Computed values

| crystal | space group | method | remark | result |
|---|---|---|---|---|
| YBS3 | #33 | PBE | - | magnetic moment per formula unit 0.00 μB |
| Li2HgV3O8 | P-1 | PBE+U | another spin order may be lower | net magnetic moment 3.00 μB/formula unit |
| RbCoF3 | #123 | optB86b-vdW | - | total magnetic moment per formula unit 0.00 μB |
| 312 MAX phase Ti3GeC2 | - | revTPSS | - | magnetic moment per formula unit 0.00 μB |
| Mn2NiSi | #119 | PBEsol | doubtful | net magnetic moment 0.43 μB/formula unit |
| Ba2ZrO4 | #139 | r2SCAN+rVV10 | - | net magnetic moment per formula unit 0.00 μB |
| CoPd | R-3m | PW91 | - | total magnetic moment per formula unit 2.17 μB |
| Ti2Nb3Si3 | P63/mcm | r2SCAN | the magnetic order is undecided | net moment 0.86 μB per formula unit |